Simulation summary

Task: estimate the DFT (PBEsol) result for Sc2BeZn [Fm-3m, #225].
Answer: ω_ln 21.1 meV, λ_L (clean limit) 54 nm, clean-limit coherence length 1090 nm and electron–phonon coupling constant times mean square phonon energy 327 meV²

Q: What does r2SCAN+D4 give for W2SeS3 [P-6m2, #187]?
A: The D_calc is 7.98 g cm⁻³ and the signed distance to the hull of all other phases (positive above) is 10 meV/atom.

Q: What does DFT (PBEsol) give for SrCaN [P2/m, #10] (superlattice with 1/1 periodicity)?
A: The ΔE_f is -0.7 eV/atom.

Q: What does DFT (r2SCAN) give for PbBrCl [F-43m, #216]?
A: The D_calc is 5.75 g cm⁻³ and the signed distance to the hull of all other phases (positive above) is 45 meV/atom.

Task: estimate the DFT (r2SCAN) result for NiCu3 [P-6m2, #187].
Answer: average DOS within approximately ±0.2 eV of the Fermi level 0.488 states/eV per atom, average Fermi velocity 5.730 10⁵ m/s, ħω_p (directional average) 6.583 eV, ω_p (basal plane) 6.917 eV, Drude plasma frequency for light polarized along c 5.859 eV and direction-averaged ρλ 7.208 10⁻¹⁶ Ω m²

Task: estimate the r2SCAN+D3 result for (NS2Cl2)2(S2O3) [P1, #1].
Answer: cell volume per atom 21 Å³/atom

Task: estimate the hybrid DFT (HSE06) result for h-MnScO3.
Answer: highest magnetic moment on any atom 3.21 Bohr magnetons, volume magnetization μ_0M 0.28 T and min(E_non-FM) − E_FM -86 meV per magnetic atom
In the lab, MnScO3 (P63cm) shows an ordered moment of 4 μB (hexagonal, for Mn, 4.2 K, approximate).

Task: estimate the DFT (r2SCAN) result for LaPd3Al2 [P6/mmm, #191].
Answer: D_calc 7.75 g cm⁻³, signed distance to the hull of all other phases (positive above) 11 meV/atom, cohesion energy 4.80 eV/atom and total DOS at the Fermi energy 0.50 per eV per atom